Computed values

| compound | symmetry | case | theory | remark | result |
|---|---|---|---|---|---|
| RbAc2AlS5 | I4/mcm | - | r2SCAN+rVV10 | - | energy above hull 11 meV/atom; cohesive energy 5.17 eV/atom; density 5.14 g/cm³; formation energy with spin-orbit coupling -2.091 eV/atom |
| C26H6F4N4S4 | P-1 | - | r2SCAN+rVV10 | - | energy above hull 400 meV/atom; cohesive energy 5.63 eV/atom; density 1.80 g/cm³ |
| HgZn4STe4 | R3m | - | r2SCAN meta-GGA | - | volume 28.0 Å³ per atom |
| Hf1 Ni1 Pd1 Sn1 | F-43m | - | r2SCAN meta-GGA | - | states at the Fermi level per eV per atom of its element (Hf 5d) 0.62; states at the Fermi level per eV per atom of its element (Ni 3d) 0.52; states at the Fermi level per eV per atom of its element (Pd 4d) 0.20; states at the Fermi level per eV per atom of its element (Sn 5s) 0.018; states at the Fermi level per eV per atom of its element (Sn 5p) 0.22 |
| Nb6 Sc1 Sn6 | P6/mmm | - | r2SCAN meta-GGA | - | energy of formation -0.30 eV per atom |
| I-42d CuGaS2(110) on Fd-3m Si(110) | - | - | HSE06 hybrid DFT | not checked against measurements | valence offset (film less substrate) -0.73 eV |
| Co9 Mn1 Ti2 | R3m | - | r2SCAN meta-GGA | - | states at the Fermi level per eV per atom of its element (Ti 3d) 0.49; states at the Fermi level per eV per atom of its element (Mn 3d) 0.51; states at the Fermi level per eV per atom of its element (Co 3d) 0.53 |
| Al4 As3 Ga2 P3 | P3m1 | - | DFT (PBEsol) | - | bulk modulus 78 GPa |
| Cr1 Hf1 Ti2 | Immm | - | MACE-MPA-0 (machine-learned potential) | - | lowest optical phonon at the zone centre (negative if imaginary) 86.20 cm⁻¹ |
| La2Zn4SnGe3 | P-4m2 | neutral Ge vacancy (5-fold site), 30-atom cell | rev-vdW-DF2 | - | density of states within about 0.4 eV of the Fermi level 0.327 states/eV per atom |
| Li2 O6 Pa1 Ru1 | R-3 | - | r2SCAN meta-GGA | - | quadrupole coupling size (Ru) 3.76 MHz; highest NQR line (Ru) 1.05 MHz; field gradient Vzz (O) 6.19 ×10²¹ V/m²; field gradient's asymmetry (O) 0.15; quadrupole coupling size (O) 3.83 MHz; highest NQR line (O) 1.14 MHz |
| Li1 O8 Sm1 W2 | P-1 | - | r2SCAN shifted to the HSE06 gap | 4f levels left out | onset of direct absorption at 1 per μm 5.11 eV; theoretical onset above band gap 0.14 eV; onset of direct absorption at 10 per μm 5.47 eV; direct absorption at 589 nm 0.00 per μm; efficiency of an ideal solar cell 0.5 μm thick by direct absorption 0.0 % |